CaNb2O6 [C2/m, No. 12] by DFT-r2SCAN => effective mass of electrons 1.22 mₑ
ordered Na1.5Li0.5ThSe3 [C2/m, No. 12] by r²SCAN+rVV10 => effective mass of electrons 0.85 mₑ
ordered PbS0.8Te0.2 [I-4m2, No. 119] by SCAN+rVV10 => effective mass of electrons 0.66 mₑ
NaInS2 [I-42d] by DFT-HSE06 => effective mass of electrons 0.30 mₑ
TlAuThTe3 [Cmcm] by r²SCAN+rVV10 => effective mass of electrons 0.89 mₑ
Li6WP4 [P6_3mc, No. 186] by DFT-r2SCAN => effective mass of electrons 1.40 mₑ
BaYAlO4 [I4mm] by DFT-r2SCAN => effective mass of electrons 0.55 mₑ
KBiHgBr6 [P312, No. 149] by r²SCAN+rVV10 => effective mass of electrons 0.71 mₑ